First-principles data

With r²SCAN with spin-orbit coupling, we obtain for Y2Te3 (Cmcm, orthorhombic) an inversion energy by r2SCAN (negative if inverted) of 0.60 eV. With r²SCAN with spin-orbit coupling, we obtain for Ag2Hg2CdTe4 (I-42m) an inversion energy by r2SCAN (negative if inverted) of 0.43 eV.